First-principles data

Cs2RbIr3S6 in Cm by TM → volume of the unit cell 522.2 Å³, number of atoms in the cell 24
B11 TiAu in P4/nmm by TM → volume of the unit cell 66.40 Å³, number of atoms in the cell 4